Simulation summary

| Crystal | Space group | Method | Result |
|---|---|---|---|
| ZnCdGe2P4 | I-4 | r2SCAN | conventional cell volume 338.6 Å³; number of formula units Z 2 |
| rocksalt zirconium(III) nitride | - | PBE | cell volume V 98.11 Å³; number of atoms in the cell 8 |